r²SCAN+U predicts that W2BaO6 (space group No. 12) (remark: without scattering by spins) has an a-axis lattice thermal conductivity κ_lat at 300 K (r2SCAN+U, phonon BTE) of 4.01 W m⁻¹ K⁻¹, a b-axis κ_L at 300 K from the phonon BTE with r2SCAN+U of 4.38 W m⁻¹ K⁻¹, a c-axis lattice thermal conductivity at 300 K from the Boltzmann transport equation with r2SCAN+U of 2.21 W m⁻¹ K⁻¹, a lattice thermal conductivity along the most conductive direction at 300 K (BTE, r2SCAN+U) of 4.38 W m⁻¹ K⁻¹ and an average κ_L at 300 K without isotope scattering (r2SCAN+U, phonon BTE) of 3.55 W m⁻¹ K⁻¹.